GGA-PBE gives Li3Fe3NbO8 (R-3m) a volume of the conventional unit cell (hexagonal axes) of 469.5 Å³ and a number of formula units Z of 3.
MACE-MPA-0 (machine-learned potential) predicts that TiRh (Cmcm) has a cell volume of 238.7 Å³ and a number of formula units Z of 8.
GGA-PBEsol gives CaZn3O4 (P1) a unit cell volume (8 atoms) of 104.4 Å³.
r²SCAN predicts that KNaAl2O4 (I-4) has a unit-cell volume of 213.8 Å³ and a number of formula units Z of 2.
PET-OMat-S (machine-learned potential) predicts that GaAl2N3 (P3m1) has a conventional cell volume (Z = 1) of 66.09 Å³.
GGA-PBEsol predicts that CoNi2Cu (R3m) has a cell volume (hexagonal axes) of 127.1 Å³, a number of formula units Z of 3 and a volume per atom of 10.59 Å³.
r²SCAN predicts that Rh3SiB (P21/m) has a unit cell volume (10 atoms) of 120.2 Å³.
r²SCAN predicts that Li4(SO4)S (I41/amd) has a unit cell volume of 543.2 Å³ and a number of atoms in the cell of 40.